We ran HSE06 on Ca4Sb2Te (space group I-42d) and found that its total spin moment per formula unit is 0.00 μB. We ran r²SCAN on Zn₂Cu₃Li (space group P3̄m1) and found that its total spin moment per formula unit is 0.00 μB. We ran r²SCAN on Na2MnGe2S6 (space group Cc) and found that its total spin moment per formula unit is 0.00 μB. When cesium silver bismuth chloride double perovskite (space group Fm3̄m) is calculated with r²SCAN, the total spin moment per formula unit is 0.00 μB. We ran HSE06 on CaPoO₃ (space group R3c) and found that its total spin moment per formula unit is 0.00 μB. When HgNaSBr (space group Pmma) is calculated with PBE, the total spin moment per formula unit is 0.00 μB. When Pt₃FeMn₄ (space group Pmmm) is calculated with r²SCAN (remark: another spin order may be lower), the total spin moment per formula unit is 19.45 μB. When CoBaOSe (space group Cmcm) is calculated with PBEsol (remark: another spin order may be lower), the total spin moment per formula unit is 2.89 μB.